Fe$_{6}$ZnSi [P4/mmm]
functional: PET-OMat-S (machine-learned potential)
volume: 11 Å³ per atom